Simulation summary

LaCF (C2/m, no. 12) by r2SCAN+rVV10 => unit-cell volume (12 atoms) 196.4 Å³, volume per atom 16.37 Å³
L12 LaPd3 (Pm-3m, no. 221) by PET-OMat-S (machine-learned potential) => unit-cell volume 75.69 Å³, number of formula units Z 1, volume per atom 18.92 Å³
NbW2TiC4 (Cmm2, no. 35) by DFT (r2SCAN) => unit-cell volume (Z = 2) 172.5 Å³, volume per atom 10.78 Å³
Zr3NbO8 (R-3m, no. 166) by DFT (PBEsol) => unit-cell volume (hexagonal axes, Z = 3) 383.6 Å³
Zn2PCl (P-6m2, no. 187) by DFT (r2SCAN) => unit-cell volume 80.95 Å³, number of atoms in the cell 4, volume per atom 20.24 Å³
BaGaSiF (P4/nmm) by PET-MAD-S 1.6 (machine-learned potential) => unit-cell volume 175.0 Å³, number of formula units Z 2, volume per atom 21.88 Å³
ordered Sc0.5In0.5N (P3m1, no. 156) by DFT (PBEsol) => unit-cell volume (4 atoms) 59.12 Å³
NbW3 (Cmmm, no. 65) by PET-OMat-S (machine-learned potential) => unit-cell volume (8 atoms) 133.0 Å³
NaLiWO4 (R3) by MACE-MPA-0 (machine-learned potential) => unit-cell volume (hexagonal axes, 126 atoms) 2110 Å³
Mg2Cd3SSe4 (R3m, no. 160) by hybrid DFT (HSE06) => unit-cell volume (hexagonal axes) 815.5 Å³, number of formula units Z 3, volume per atom 27.18 Å³
SrCa2PN (Cc, no. 9) by DFT (r2SCAN) => unit-cell volume (20 atoms) 450.4 Å³
SrCa3Y2O6 (Cm) by DFT (PBEsol) => unit-cell volume (24 atoms) 334.7 Å³
TiNb2Si3Ge3 (C2) by hybrid DFT (HSE06) => unit-cell volume 270.6 Å³, number of atoms in the cell 18, volume per atom 15.03 Å³
VMoCo2Ni2 (C2, no. 5) by PET-OMat-S (machine-learned potential) => unit-cell volume 141.2 Å³, number of formula units Z 2
GaAlBSb3 (Cm, no. 8) by DFT (LDA) => unit-cell volume (Z = 4) 561.5 Å³
Ta4Nb2Mo3W3 (I4/mmm, no. 139) by PET-OMat-S (machine-learned potential) => unit-cell volume 407.6 Å³, number of formula units Z 2
GdNi2Ga3 (P6/mmm) by DFT (r2SCAN) => unit-cell volume 93.18 Å³, number of atoms in the cell 6, volume per atom 15.53 Å³
MgCuSn (P4/nmm, no. 129) by DFT (r2SCAN) => unit-cell volume 115.9 Å³, number of formula units Z 2
Cd4ZnGa (P4/mmm, no. 123) by rev-vdW-DF2 => unit-cell volume (Z = 1) 123.7 Å³
AgCuAl2Te4 (I-42m, no. 121) by DFT (r2SCAN) => unit-cell volume (16 atoms) 462.9 Å³, volume per atom 28.93 Å³
CdPtIn (F-43m) by HISS => unit-cell volume 260.3 Å³, number of formula units Z 4
Gd2Pb (P63/mmc, no. 194) by DFT (PBE) => unit-cell volume 177.9 Å³, number of atoms in the cell 6, volume per atom 29.65 Å³
ordered Sn0.5Ge0.5O2 (I-4m2, no. 119) by SG4 => unit-cell volume 145.9 Å³, number of atoms in the cell 12, volume per atom 12.16 Å³
HgCd3Te4 (R3m) by PET-MAD-S 1.6 (machine-learned potential) => unit-cell volume (hexagonal axes) 846.6 Å³, number of atoms in the cell 24
B2 ScCd (Pm-3m, no. 221) by DFT (LDA) => unit-cell volume (Z = 1) 40.48 Å³, volume per atom 20.24 Å³
Mn4Pt15Al (P4/mmm, no. 123) by DFT (r2SCAN) => unit-cell volume (20 atoms) 297.8 Å³
Ni2TaAl (P4/mmm, no. 123) by DFT (PBEsol) => unit-cell volume 51.01 Å³, number of formula units Z 1, volume per atom 12.75 Å³
Pb4BiFeTi4O15 (Cmm2, no. 35) by r2SCAN+U => unit-cell volume 668.5 Å³, number of atoms in the cell 50
HfZrSi2O8 (I-4m2) by MACE-MPA-0 (machine-learned potential) => unit-cell volume 268.2 Å³, number of formula units Z 2
Fr2CeI4Br2 (C2/m, no. 12) by r2SCAN+rVV10 => unit-cell volume (Z = 2) 783.0 Å³
Fe3PdPt3Ni2 (Cm, no. 8) by SevenNet-0 (machine-learned potential) => unit-cell volume 238.7 Å³, number of atoms in the cell 18
gahnite (zinc aluminate) by r2SCAN+U => unit-cell volume (56 atoms) 527.5 Å³